DFT results

CdHgBr₄ (space group P-4m2)
functional: PBE+D3(BJ)
unit cell volume: 198.6 Å³
number of formula units Z: 1